DFT results

When monoclinic PbO2 (lead dioxide) in C2/m is calculated with DFT-r2SCAN, the lattice parameter a is 15.59 Å, the unit-cell edge length b is 3.396 Å, the cell length c is 5.021 Å, the crystal density is 9.005 g/cm^3, the mean distance to the closest neighbouring atom is 2.164 Å and the β angle of the conventional unit cell is 95.06 deg. Experiment gives PbO2 (plattnerite, P42/mnm) a density of 9.42 g/cm³ (natural mineral). When tetragonal SrNiPtSi2 in I-4m2 is calculated with DFT-r2SCAN, the imaginary dielectric function ε2 (interband only) at 0.5 eV is 60, the imaginary dielectric function ε2 (interband only) at 0.75 eV is 40, the imaginary dielectric function ε2 (interband only) at 1 eV is 21, the imaginary dielectric function ε2 (interband only) at 1.25 eV is 11, the imaginary dielectric function ε2 (interband only) at 1.5 eV is 9.2 and the imaginary dielectric function ε2 (interband only) at 2 eV is 7.8. We ran r2SCAN+rVV10 on cubic CdIn2Se2S2 in F-43m and found that its enthalpy of formation is -0.8 eV per atom. We ran rev-vdW-DF2 on monoclinic Ge2BiSbS2Te3 in Cm (remark: doubtful) and found that its electron band mass is 0.22 m_0. We ran DFT-r2SCAN on tetragonal CrPd14Sn in P4/mmm and found that its Sn 5p orbital occupancy per atom is 2.5 and its Sn 5p-band center vs. EF (occupied states) is -4.34 eV. When tetragonal Y2Cu4ZnGe3 in P-4m2 is calculated with DFT-r2SCAN, the C11 is 196 GPa, the C12 is 47.0 GPa, the C13 is 86.6 GPa, the C33 is 167 GPa, the C44 is 61.2 GPa and the C66 is 51.9 GPa. We ran DFT-r2SCAN on orthorhombic NiSbAs in Pmn2_1 and found that its R at λ = 450 nm is 61 %, its R at λ = 550 nm is 62 %, its R at λ = 633 nm is 60 % and its R at λ = 650 nm is 60 %. When hexagonal Li4MgGa in P6/mmm is calculated with DFT-r2SCAN, the ρ × λ (worst axis) is 16.0 ×10⁻¹⁶ Ω m². When monoclinic Gd2ZrO5 in P2_1/c is calculated with DFT-r2SCAN, the K0 is 159 GPa. When trigonal LiBaGaF6 in P312 is calculated with r2SCAN shifted to the HSE06 gap, the refractive index extrapolated to infinite wavelength is 1.44, the clamped-ion dielectric permittivity ε(∞) is 2.07, the index of refraction at 589 nm is 1.44, the long-wavelength Δn is 0.010, the birefringence Δn at 589 nm is 0.010 and the νd is 100. We ran DFT-r2SCAN on orthorhombic MoCoGe in Pnma (remark: doubtful) and found that its unit-cell edge length b is 3.688 Å. When trigonal CoPdAu2In in P3m1 (-2% uniaxial deformation along [0001]) is calculated with DFT-r2SCAN, the lattice parameter a is 4.339 Å, the cell length c is 5.560 Å, the crystal density is 12.35 g/cm^3, the mean distance to the closest neighbouring atom is 2.666 Å, the shortest bond length from Au to its first coordination sphere is 2.596 Å and the longest Au–neighbour distance in the first coordination sphere is 2.920 Å. We ran DFT-HSE06 on triclinic K4CoP2S8 in P-1 and found that its computed Eg is 3.0 eV. When orthorhombic Y4SnGeN in Cmcm is calculated with DFT-r2SCAN, the electric field gradient (EFG) Vzz at nitrogen nuclei is 3.75 ×10²¹ V/m², the quadrupole asymmetry parameter for nitrogen is 0.00, the N quadrupolar coupling constant CQ (absolute value) is 1.85 MHz and the highest pure quadrupole resonance frequency of nitrogen is 1.39 MHz. When orthorhombic Na3Gd(CO3)3 in Ama2 is calculated with r2SCAN+SOC, the magnetic polarization J (spin only) is 0.42 T. When Sr2Mn4Si3Ge in Amm2 (at 2 GPa) is calculated with PBEsol+DMFT, the maximum dynamically screened moment of a d shell in the paramagnetic state is 2.017 μ_B and the instantaneous d-shell moment (maximum over sites) is 2.660 μ_B. When orthorhombic C3H10Mn2N2Se2 in Cmc2_1 is calculated with r2SCAN+rVV10 shifted to the HSE06 gap, the refractive index extrapolated to infinite wavelength is 1.91, the clamped-ion dielectric permittivity ε(∞) is 3.64, the index of refraction at 589 nm is 1.97, the long-wavelength Δn is 0.064, the birefringence Δn at 589 nm is 0.079 and the νd is 20. When monoclinic Mg2InBi2 in P2_1/m is calculated with DFT-HSE06, the computed Eg^SOC is 0.00 eV. When BaCaNi in P21/m is calculated with PET-OMat-S (machine-learned potential) (remark: without LO-TO splitting), the ω_max(Γ) is 179 cm⁻¹. When a (210)-oriented surface of monoclinic ZnBeSi2N4 in Pc is calculated with DFT-r2SCAN, the surface energy γ is 2.3 J/m². We ran DFT-r2SCAN on orthorhombic LaCuHf2N4 in Cmcm and found that its max. phonon frequency is 747 cm⁻¹, its highest long-wavelength LO phonon frequency ωLO is 747 cm⁻¹, its first moment of the normalized phonon density of states is 310 cm⁻¹, its Debye temperature from the first moment of the phonon density of states is 596 K, its max. phononic bandgap width is 31 cm⁻¹ and its ZPE is 57.7 meV atom⁻¹. When monoclinic CsZnVCl6 in C2 is calculated with DFT-HSE06, the computed Eg is 3.0 eV. We ran SevenNet-l3i5 (machine-learned potential) on a sheet of InSe (remark: without LO-TO splitting) and found that its ω_max(Γ) is 204 cm⁻¹. We ran r2SCAN+rVV10 shifted to the HSE06 gap on triclinic CsNaBi in P-1 and found that its computed energy difference ΔE (absorption onset minus band gap) is 0.31 eV, its direct-transition absorption onset at α = 10 × 10⁴ cm⁻¹ is 1.48 eV, its α_direct at λ = 589 nm is 7.2 per μm and its ideal solar cell efficiency for a 0.5 μm thick absorber with direct absorption only is 11.0 %. When a (031)-oriented surface of orthorhombic AuV2S4 in Imm2 (outermost layer V, subsurface S and Au) is calculated with DFT-r2SCAN, the work function is 5.2 eV. When hole carriers in orthorhombic BaMg2Ti2O7 in Imm2 is calculated with r2SCAN+SOC, the peak relaxation-time-normalized power factor at 300 K is 14 ×10¹⁰ W/(m K² s), the peak relaxation-time-normalized power factor at 600 K is 27 ×10¹⁰ W/(m K² s) and the peak relaxation-time-normalized power factor at 900 K is 39 ×10¹⁰ W/(m K² s). We ran DFT-r2SCAN on trigonal ScPd2AgAl2 in P-3m1 and found that its bandwidth of hyperbolic dispersion is 0.00 eV and its average interband contribution to Im(ε) in the 800–2500 nm range is 32. When the CoGa(110) [Pm-3m]/nickel monosilicide (001) [Pnma] interface is calculated with r2SCAN+rVV10, the work per unit area to separate the interface into two free surfaces is 3.12 J/m², the shortest interatomic distance across the interface is 2.26 Å and the contact potential difference V_CPD is 0.419 eV. When monoclinic Cs2Tb2HfTe6 in C2/m is calculated with r2SCAN+rVV10 (remark: 4f levels left out), the ΔE_hull is 17 meV atom⁻¹, the crystal density is 5.77 g/cm^3 and the ΔHf (incl. SOC) is -1.452 eV per atom. We ran HISS on tetragonal Cs2MnBr4 (cesium tetrabromomanganate(II)) in I4/mmm (lattice fixed to that of Cs2MnCl4) and found that its magnetization M is 0.7 μB per atom. We ran DFT-r2SCAN on orthorhombic Ag5Se in Cmmm and found that its plasma frequency is 4.85 eV, its vF,rms is 9.09 ×10⁵ m/s, its ρ0 × λ is 20.3 ×10⁻¹⁶ Ω m², its min. plasma freq. is 4.27 eV, its plasma frequency along the direction where it is highest is 5.36 eV and its electrical resistivity times electron mean free path (ρ·λ) for transport along the best axis is 17.2 ×10⁻¹⁶ Ω m². When a (11-20)-oriented surface of rhombohedral CrAlF6 in R-3 (12.4 Å thin film) is calculated with r2SCAN+rVV10, the surface ionization potential is 8.4 eV.